Simulation summary

* CaYPd4Al2 (P-6m2): r²SCAN bulk modulus 83 GPa
* MoO3(100) deposited on CuAlSe2(110): r2SCAN+rVV10 with HSE06 band edges valence offset (film less substrate) -2.45 eV, conduction offset (film less substrate) -1.55 eV
* niobium tungsten titanium carbide (Nb2WTiC4) (Cm, No. 8): HISS+SOC density of states within about 0.2 eV of the Fermi level 0.265 states/eV per atom
* WFe4SiB2 (I4/mcm): r²SCAN bulk modulus 199 GPa
* intermetallic Pt5Ag4 (I4/mmm, No. 139): r²SCAN reflectance (450 nm) 58 %, reflectance (550 nm) 65 %, reflectance (633 nm) 69 %, reflectance (650 nm) 70 %
* KClF6 (R-3), +2.25% uniaxial strain along [11-20]: r²SCAN (remark: without LO-TO splitting) top optical phonon 574 cm-1
* aluminum hafnium nitride (AlHf4N3) (P6_3/mmc, No. 194): GGA-PBEsol energy of formation -1.5 eV/atom
* LaYPd4Sn2 (R-3m): r²SCAN electrons per atom (filled shells, La 5d) 2.0, band centre from the Fermi level (filled shells, La 5d) -2.46 eV, electrons per atom (filled shells, La 4f) 0.2, band centre from the Fermi level (filled shells, La 4f) -2.19 eV, electrons per atom (filled shells, Y 4d) 2.0, band centre from the Fermi level (filled shells, Y 4d) -2.83 eV
* intermetallic CaNi4Sn2 (I4/mcm, No. 140), neutral V_Ni center, Ni-rich conditions: r²SCAN unrelaxed formation energy 0.63 eV, change of net moment 0.0 μB
* tetragonal lanthanum oxide fluoride (P4/nmm, No. 129), C_O center, under the most favorable growth conditions for the defect: r2SCAN with HSE06 band edges formation energy with Fermi level at valence band top (charge +4) -7.63 eV, formation energy with Fermi level at valence band top (charge +3) -4.86 eV, formation energy with Fermi level at valence band top (charge +2) -2.36 eV, formation energy with Fermi level at valence band top (charge +1) 0.52 eV, formation energy with Fermi level at valence band top (charge -1) 6.94 eV, formation energy with Fermi level at valence band top (charge -2) 10.81 eV
* Y2NiPdC (P4/mmm): r²SCAN mean Bader charge (Y) 1.73 e, mean Bader charge (Ni) -0.24 e, mean Bader charge (Pd) -1.59 e, mean Bader charge (C) -1.64 e
* InGaO3(11-20) deposited on FeAs2(101), coincidence cell 2: r2SCAN+rVV10 with HSE06 band edges valence offset (film less substrate) -2.84 eV, conduction offset (film less substrate) -0.867 eV
* intermetallic Sc2CoNiAl (Imm2, No. 44): r²SCAN field gradient Vzz (Sc) -2.18 ×10²¹ V/m², field gradient's asymmetry (Sc) 0.58, quadrupole coupling size (Sc) 11.6 MHz, highest NQR line (Sc) 2.40 MHz, field gradient Vzz (Co) 3.89 ×10²¹ V/m², field gradient's asymmetry (Co) 0.60
* Sn3PtS7Te (R3m): r2SCAN+rVV10 volume 24 Å³/atom
* CdAl2Te2Se2 (P1, No. 1): r2SCAN+rVV10 shifted to the HSE06 gap refractive index at 589 nm (at 26° from a) 2.72, refractive index at 589 nm (at 51° from b) 2.74, refractive index at 589 nm (at 39° from b) 2.78
* strontium yttrium silicide (Sr3Y2Si3) (Pc, No. 7): r²SCAN (remark: the magnetic order is undecided) net moment 0.1 μB/atom
* copper iridium telluride (CuIr2Te4) (Fd-3m, No. 227): r²SCAN interband ε2 (3 eV) 15, interband ε2 (5 eV) 9.9
* Tl2UPuSe4 (P2/m): r2SCAN+rVV10 hole mass (along b) 4.2 m_e, hole mass (at 5° from the normal to the bc plane) 6.0 m_e, hole mass (at 5° from c) 19 m_e
* intermetallic VCu2 (Cmcm, No. 63): r²SCAN density of states within about 0.2 eV of the Fermi level 0.683 states/eV per atom
* intermetallic Ba2Zn4In3Ga (P-4m2, No. 115): r²SCAN reflectance (450 nm) 54 %, reflectance (550 nm) 54 %, reflectance (633 nm) 55 %, reflectance (650 nm) 55 %
* cesium iridium telluride (CsIrTe2) (R-3m, No. 166): MGGAC mean electron mass 0.32 m_e
* TaHfMo4 (P-3m1): GAM volume 17 Å³/atom
* intermetallic Hf4PtGa3 (Pmm2, No. 25): r²SCAN states at the Fermi level per eV per atom of its element (Hf 5d) 0.73, states at the Fermi level per eV per atom of its element (Pt 5d) 0.21, states at the Fermi level per eV per atom of its element (Ga 4s) 0.010, states at the Fermi level per eV per atom of its element (Ga 4p) 0.18
* ordered RaTe0.5Se0.5 (R-3m, No. 166): r2SCAN+rVV10 electron density of states mass 1.0 m_e, effective density of conduction states at 300 K 2.6e+19 per cm³, distance to the next conduction band 2.24 eV, hole mass 0.95 m_e, hole density of states mass 1.7 m_e, effective density of valence states at 300 K 5.7e+19 per cm³
* matlockite-type SrClF (P4/nmm): HSE computed least direct gap 7.34 eV, computed band gap with spin-orbit coupling 7.29 eV
* intermetallic Co2FeAl (Fm-3m, No. 225), phosphorus dissolved at low concentration: r²SCAN (remark: it replaces Al) heat of solution at saturation -0.19 eV, change of volume -1.7 Å³ per solute atom
* intermetallic Ca2Ni2Zn (C2/c, No. 15): r²SCAN volume 19 Å³/atom
* yttrium silver tantalum telluride (YAgTa2Te6) (P-1, No. 2): r2SCAN+rVV10 density 7.71 g/cm³, energy above competing phases 39 meV/atom, cohesive energy 4.57 eV/atom, states at Fermi level 0.28 per eV per atom
* intermetallic Mg4La2NiAu (Amm2, No. 38), neutral La_i center, 32-atom host supercell: r²SCAN density of states within about 0.4 eV of the Fermi level 0.618 states/eV per atom
* BaCo8P4 (I4/m): r²SCAN bulk modulus 152 GPa
* strontium palladium silicide (SrPd4Si) (Pmma, No. 51): r²SCAN plasma frequency 3.54 eV, rms Fermi velocity 5.14 ×10⁵ m/s, resistivity times mean free path 21.7 ×10⁻¹⁶ Ω m², lowest plasma frequency 2.46 eV, highest plasma frequency 4.22 eV, resistivity times mean free path along best axis 17.2 ×10⁻¹⁶ Ω m²
* MgLi2SiS4 (I-42m, No. 121): r²SCAN volume 20 Å³/atom